Task: estimate the SOGGA result for CdV2O6 (Amm2).
Answer: volume of the unit cell (18 atoms) 307.2 Å³

Task: estimate the DFT (PBEsol) result for Co$_2$Pd$_2$Mn (R3m).
Answer: cell volume (hexagonal axes, 15 atoms) 192.1 Å³

Q: What does HSE06 hybrid DFT give for Hf$_2$ZrNiPd$_3$As$_4$ (Cm)?
A: The unit cell volume is 423.2 Å³, the number of atoms in the cell is 22 and the volume per atom is 19.24 Å³.

Task: estimate the r2SCAN meta-GGA result for Rb$_4$Nb$_9$O$_{16}$ (Fmm2).
Answer: cell volume (116 atoms) 1633 Å³

Task: estimate the rev-vdW-DF2 result for NaSnP (P6$_3$mc).
Answer: volume of the unit cell (Z = 2) 153.2 Å³ and volume per atom 25.53 Å³

Q: What does r2SCAN meta-GGA give for AgHg$_3$ (P$\bar{6}$m2)?
A: The unit cell volume is 89.20 Å³ and the number of atoms in the cell is 4.

Task: estimate the r2SCAN meta-GGA result for Ag$_2$In$_2$SeS$_3$ (C2).
Answer: unit cell volume (16 atoms) 406.6 Å³

Q: What does rev-vdW-DF2 give for 1T-HfSe2 (P-3m1)?
A: The cell volume V (Z = 1) is 74.53 Å³ and the volume per atom is 24.84 Å³.

Q: What does DFT (PBEsol) give for palmierite-type Ba$_3$Nb$_2$O$_8$ (R$\bar{3}$m)?
A: The unit cell volume (hexagonal axes) is 661.5 Å³ and the number of formula units Z is 3.

Task: estimate the DFT (PBEsol) result for LiAuP$_2$ (Cm).
Answer: unit-cell volume 144.8 Å³, number of atoms in the cell 8 and volume per atom 18.10 Å³

Task: estimate the r2SCAN meta-GGA result for UZrC$_2$ (R$\bar{3}$m).
Answer: volume of the unit cell (hexagonal axes) 171.7 Å³ and number of formula units Z 3

Task: estimate the DFT (PBE) result for ZrTi2N3 (Immm).
Answer: cell volume V 126.3 Å³, number of formula units Z 2 and volume per atom 10.52 Å³

Q: What does PET-MAD-S 1.6 (machine-learned potential) give for ordered LaCl$_{1.5}$I$_{1.5}$ (P$\bar{6}$)?
A: The unit cell volume (8 atoms) is 258.4 Å³.

Q: What does GFN1-xTB (tight binding) give for Si-II?
A: The conventional cell volume (4 atoms) is 67.34 Å³ and the volume per atom is 16.84 Å³.

Q: What does r2SCAN+rVV10 give for BaWO$_3$ (Pm$\bar{3}$m)?
A: The unit cell volume is 65.95 Å³, the number of formula units Z is 1 and the volume per atom is 13.19 Å³.

Q: What does vdW-DF-cx give for V$_3$S$_2$ (I4/mmm)?
A: The unit cell volume (Z = 2) is 142.0 Å³.

Task: estimate the r2SCAN+rVV10 result for Y$_2$RhTa$_3$O$_6$F$_{12}$ (P$\bar{3}$).
Answer: unit cell volume 346.1 Å³ and number of atoms in the cell 24

Q: What does MACE-MPA-0 (machine-learned potential) give for LaAlSi$_2$ (P$\bar{3}$m1)?
A: The unit cell volume is 173.0 Å³ and the number of formula units Z is 2.

Q: What does r2SCAN meta-GGA give for HfTaN$_2$ (P4/mmm)?
A: The unit cell volume (Z = 1) is 44.28 Å³ and the volume per atom is 11.07 Å³.

Q: What does r2SCAN meta-GGA give for KUO$_3$Br (Cmcm)?
A: The unit cell volume (24 atoms) is 517.7 Å³.

Q: What does r2SCAN meta-GGA give for K$_3$Pd$_8$Hg (Cm)?
A: The unit cell volume (24 atoms) is 478.3 Å³.

Task: estimate the PET-OMat-S (machine-learned potential) result for CSi$_5$ (C2/m).
Answer: cell volume V 401.6 Å³, number of formula units Z 4 and volume per atom 16.73 Å³

Q: What does BEEF-vdW give for grossite (CaAl$_4$O$_7$)?
A: The conventional cell volume is 617.3 Å³ and the number of formula units Z is 4.

Q: What does DFT-LDA give for alpha-TiNI?
A: The unit cell volume (Z = 2) is 119.7 Å³.

Task: estimate the r2SCAN meta-GGA result for ScZrVFe$_3$ (P6$_3$mc).
Answer: unit-cell volume 182.9 Å³ and number of atoms in the cell 12

Q: What does PET-MAD-S 1.6 (machine-learned potential) give for Ba$_4$AlSn$_3$ (Pmm2)?
A: The unit cell volume (8 atoms) is 313.7 Å³ and the volume per atom is 39.22 Å³.

Task: estimate the DFT (PBE) result for ZrW$_5$N$_6$ (P$\bar{3}$1m).
Answer: unit-cell volume (12 atoms) 126.0 Å³ and volume per atom 10.50 Å³

Q: What does PET-OMAD-S (machine-learned potential) give for Hf$_3$CN$_2$ (C2/m)?
A: The unit cell volume (24 atoms) is 279.8 Å³.

Task: estimate the PBE+U result for Eu$_2$Pt$_2$In (C2/c).
Answer: conventional cell volume (20 atoms) 500.8 Å³

Q: What does DFT (PBEsol) give for ScSF (P4/nmm)?
A: The volume of the unit cell (6 atoms) is 80.18 Å³.

Task: estimate the MACE-MPA-0 (machine-learned potential) result for InAl3N4 (C2/m) (remark: doubtful: it relaxed to a cell whose proportions differ from the given one's by over 8%).
Answer: conventional cell volume 375.6 Å³, number of formula units Z 4 and volume per atom 11.74 Å³

Task: estimate the r2SCAN meta-GGA result for Mg$_2$AuGa$_3$ (P6$_3$/mmc).
Answer: conventional cell volume 212.8 Å³ and number of atoms in the cell 12